At the r²SCAN level, Sc3HfCu2 (space group P4/mmm) shows a worst-axis ρ0λ of 28.2 ×10⁻¹⁶ Ω m².
According to r²SCAN+rVV10, the Ba-Ag-Zn-Bi compound Ba₂Ag₃ZnBi₄ (space group P-4m2) has a worst-axis ρ0λ of 993 ×10⁻¹⁶ Ω m².
At the r²SCAN level, HfVNi₂Cu₂Al₂ (space group P-4m2) shows a worst-axis ρ0λ of 28.6 ×10⁻¹⁶ Ω m².
At the r²SCAN level, the Pt-Au-Al compound Pt₂AuAl₂ (space group P4/mbm) shows a worst-axis ρ0λ of 20.4 ×10⁻¹⁶ Ω m².
At the r²SCAN level, ordered Hf₀.₅Zr₀.₅Al (space group P4/mmm) shows a worst-axis ρ0λ of 13.8 ×10⁻¹⁶ Ω m².
According to r²SCAN, the Y-Pt-Ga compound YPt₂Ga₂ (space group P4/nmm) has a worst-axis ρ0λ of 38.3 ×10⁻¹⁶ Ω m².
According to r²SCAN, Sc4Rh2Cu3 (space group C2/m) has a worst-axis ρ0λ of 20.3 ×10⁻¹⁶ Ω m².
At the r²SCAN level, the Y-Ni-Ga compound Y₂NiGa₁₀ (space group I4/mmm) shows a worst-axis ρ0λ of 77.7 ×10⁻¹⁶ Ω m².
At the r²SCAN level, MoMnP (molybdenum manganese phosphide) (space group P-62m) shows a worst-axis ρ0λ of 34.1 ×10⁻¹⁶ Ω m².
According to r²SCAN, Ba3Sr3Ag4 (space group Amm2) has a worst-axis ρ0λ of 41.9 ×10⁻¹⁶ Ω m².
According to r²SCAN, MnPd3Pt2 (space group Cmmm) has a worst-axis ρ0λ of 14.8 ×10⁻¹⁶ Ω m².
At the r²SCAN level, the Y-Co compound YCo₃ (space group Cmcm) shows a worst-axis ρ0λ of 32.2 ×10⁻¹⁶ Ω m² and a transport spin polarisation of 67 %.
At the r²SCAN level, Pt3Sb2 (space group Ibam) shows a worst-axis ρ0λ of 27.4 ×10⁻¹⁶ Ω m².
At the r²SCAN level, YMnCo₃B (yttrium manganese cobalt boride) (space group P6/mmm) shows a worst-axis ρ0λ of 27.9 ×10⁻¹⁶ Ω m².
At the r²SCAN level, Ce₃Nd₄PmN₈ (cerium neodymium promethium nitride) (space group R-3m) shows a worst-axis ρ0λ of 41.7 ×10⁻¹⁶ Ω m².
According to r²SCAN, the Sc-Rh-Zn compound Sc₃RhZn₈ (space group R3m) has a worst-axis ρ0λ of 68.0 ×10⁻¹⁶ Ω m².
According to r²SCAN, the Ti-In-Al compound Ti₆InAl₅ (space group Immm) has a worst-axis ρ0λ of 23.4 ×10⁻¹⁶ Ω m².
According to r²SCAN, Hg2Tl6Sb (space group P-62m) has a worst-axis ρ0λ of 35.4 ×10⁻¹⁶ Ω m².
According to r²SCAN, Sr4PdCu3 (space group Pmm2) has a worst-axis ρ0λ of 42.8 ×10⁻¹⁶ Ω m².
According to r²SCAN, LaMgIrO₆ (lanthanum magnesium iridium oxide) (space group P312) has a worst-axis ρ0λ of 62.6 ×10⁻¹⁶ Ω m² and a transport spin polarisation of 100 %.
According to r²SCAN, the Zr-Mo compound Zr₂Mo (space group C2/m) has a worst-axis ρ0λ of 16.9 ×10⁻¹⁶ Ω m² and a transport spin polarisation of 28 %.
According to r²SCAN, Y₂ScGaN (yttrium scandium gallium nitride) (space group P4/mmm) has a worst-axis ρ0λ of 21.2 ×10⁻¹⁶ Ω m².
According to r²SCAN, the Ba-Sr-Ca compound Ba₂SrCa₆ (space group C2/m) has a worst-axis ρ0λ of 64.8 ×10⁻¹⁶ Ω m² and a transport spin polarisation of 32 %.
At the r²SCAN level, Mn₂Ge (manganese germanide) (space group P-62m) shows a worst-axis ρ0λ of 28.9 ×10⁻¹⁶ Ω m² and a transport spin polarisation of 31 %.